Calculated properties

stannite Cu2CdSnS4 [I-42m] by HSE -> cell volume V 345.1 Å³, number of formula units Z 2
B1 germanium carbide by DFT-LDA -> cell volume V (8 atoms) 80.10 Å³
Ag2CdSnTe4 [I-42m] by HSE -> cell volume V 545.3 Å³, number of atoms in the cell 16
Cs₂Ta₂Te₃Se₃ [P3m1, No. 156] by r2SCAN+rVV10 -> cell volume V (10 atoms) 335.1 Å³